Computed values

When Sn4TeSe3 (Pm-3m) is calculated with SevenNet-l3i5 (machine-learned potential), the enthalpy of formation is -0.4 eV atom⁻¹. We ran DFT-r2SCAN on Ti5Mo (P4/mmm) and found that its (ρλ)_c is 16.36 10⁻¹⁶ Ω m². When mobile electrons in K2PdC2 (P-3m1) is calculated with HSE06 with spin–orbit coupling, the 900 K Seebeck coefficient when doped to 1e+18 carriers per cubic centimeter is -640 μV/K, the 900 K Seebeck coefficient when doped to 1e+19 carriers per cubic centimeter is -442 μV/K, the 900 K Seebeck coefficient when doped to 1e+20 carriers per cubic centimeter is -249 μV/K and the 900 K Seebeck coefficient when doped to 1e+21 carriers per cubic centimeter is -88 μV/K. When an arsenic antisite on the gallium site paired with a zinc dopant on a gallium site in cubic gallium(III) arsenide is calculated with DFT-HSE06, the pairing energy for (As_Ga-Zn_Ga)^{•} from As_Ga^{••} + Zn_Ga′ (energy cost of separating the pair) is 0.58 eV, the pairing energy for (As_Ga-Zn_Ga)^{×} from As_Ga^{•} + Zn_Ga′ (energy cost of separating the pair) is 0.31 eV and the pairing energy for (As_Ga-Zn_Ga)′ from As_Ga^{×} + Zn_Ga′ (energy cost of separating the pair) is 0.05 eV. When C7H14O6P2 (C2/c) is calculated with r2SCAN+rVV10, the V_zz(P) is 6.79 ×10²¹ V/m² and the η of the EFG at P is 0.94. When In3AlF6 (Fm-3m) is calculated with r2SCAN with spin–orbit coupling, the valence-band spin-splitting energy is 0.00 meV, the valence-band linear Rashba/Dresselhaus spin-splitting coefficient is 0.00 eV Å, the CB spin splitting is 0.00 meV and the CB spin-splitting coefficient α is 0.00 eV Å. When Ra2LaCu2CoO7 (Pmmm) is calculated with r2SCAN+U, the 5d orbital population per La atom (occupied states) is 1.2, the barycentre of the filled part of the La 5d band referenced to the valence band edge E_v is -3.08 eV, the 4f orbital population per La atom (occupied states) is 0.2, the barycentre of the filled part of the La 4f band referenced to the valence band edge E_v is -1.82 eV, the 3d orbital population per Cu atom (occupied states) is 9.2 and the barycentre of the filled part of the Cu 3d band referenced to the valence band edge E_v is -4.00 eV. When monoclinic gallium sesquisulfide (Cc) (sheared by +3.38% between the [001] and [010] axes) is calculated with DFT-PBEsol, the harmonic mean of the directional hole effective masses is 0.655 m_0, the elastic strain energy is 1.948 meV/atom and the shear stress is 0.853 GPa. When P63/mmc Re(10-11) on C2/c Bi2Se3O10(110) is calculated with r2SCAN+rVV10 with HSE06 band edges (remark: this method failed a lab check: a barrier's change between two metals on one substrate), the Schottky barrier to the conduction band is 1.89 eV and the Schottky barrier to the valence band is 2.80 eV. We ran DFT-HSE06 on Hf on Zr's site in amorphous ZrSiO4 (remark: this method failed its lab check; a learned potential made the glass; the carrier often lies away from the defect) and found that its std. dev. of the 0/-1 charge transition level (above VBM, over sites) is 0.13 eV. When CaBi2O4 (C2/c) is calculated with DFT-r2SCAN, the elastic constant C44 is 24.0 GPa, the elastic constant C55 is 28.9 GPa, the elastic constant C66 is 22.3 GPa, the elastic constant C15 is 11.1 GPa, the elastic constant C25 is -0.8 GPa and the elastic constant C35 is 14.8 GPa. When Sc2AsO (R-3m) is calculated with DFT-r2SCAN, the mass per unit volume is 4.868 g/cc, the average nearest-neighbour interatomic distance is 2.431 Å, the length of lattice vector a is 3.512 Å, the lattice parameter c is 17.32 Å and the average of the 6 shortest interatomic distances from the O site is 2.367 Å. We ran DFT-r2SCAN on SrAgGa (P-6m2) and found that its 4d orbital population per Ag atom (occupied states) is 9.8, its normalized first moment of the occupied Ag 4d projected density of states about E_F is -5.02 eV, its 4s orbital population per Ga atom (occupied states) is 1.6, its normalized first moment of the occupied Ga 4s projected density of states about E_F is -6.00 eV, its 4p orbital population per Ga atom (occupied states) is 2.8 and its normalized first moment of the occupied Ga 4p projected density of states about E_F is -1.49 eV. We ran DFT-r2SCAN on Ta4Nb (I4/m) and found that its average Bader volume of Ta is 18.3 Å^3 and its average Bader volume of Nb is 16.9 Å^3. When Cmcm ZrSi2(010) on I41/a BaAu2O4(112) is calculated with r2SCAN+rVV10, the shortest interfacial contact distance is 1.91 Å. When KNpTaO6 (Imma) is calculated with r2SCAN+U, the energy above the convex hull is 68 meV/atom and the mass per unit volume is 5.98 g/cc. When RhGaAl2 (Cmcm) is calculated with DFT-r2SCAN, the average imaginary part of the interband relative permittivity (800–2500 nm) is 25. When strontium molybdate (I4_1/amd) is calculated with DFT-HSE06, the length of lattice vector a is 7.698 Å, the lattice parameter c is 6.846 Å, the mass per unit volume is 4.053 g/cc and the average nearest-neighbour interatomic distance is 1.888 Å. When SrMoO4 (I41/a) is measured, the density is 4.662 g/cm³ (298 K). We ran DFT-r2SCAN on BaAuCuGe2 (I-4m2) and found that its (ρλ)_c is 12.99 10⁻¹⁶ Ω m². When a MoSi2 (110) contact to Si3Ge (110) [diamond structure (100)] is calculated with r2SCAN+rVV10 with HSE06 band edges (remark: this method failed a lab check: a barrier's change between two metals on one substrate), the Schottky barrier to the conduction band is 0.404 eV and the Schottky barrier to the valence band is 0.421 eV. When a vanadium antisite on the zinc site in Zn4V2O9 (P2_1) (2a position (0.28, 0.7, 0.39), optimal growth conditions for forming this defect) is calculated with r2SCAN with HSE06 band edges, the formation energy at the VBM for charge state +3 is -6.13 eV, the formation energy at the VBM for charge state +2 is -4.25 eV, the formation energy at the VBM for charge state +1 is -1.95 eV and the formation energy at the VBM for charge state 0 is 1.14 eV. When Cd2Si2AsSb3 (C2) is calculated with DFT-r2SCAN, the harmonic mean of the directional hole effective masses is 0.100 m_0 and the highest Gamma-point phonon wavenumber of the calculated cell is 351.3 1/cm. When chalcopyrite magnesium silicon phosphide is calculated with HSEsol, the computed band gap is 1.9 eV. Measurements on it find a band gap of 2.03 eV (chalcopyrite, 298 K, pseudodirect, E perpendicular to c, photoconductivity). When a neutral nickel-site vacancy (site 2 of 2) in FePdNi6 (P-6m2) (24 atoms/cell) is calculated with HISS, the highest spin moment of any atom is 3.392 μB.